DFT results

Q: What does HSE06+D3(BJ) give for Sr2SCl2 (R-3m)?
A: The calculated energy band gap is 4.9 eV.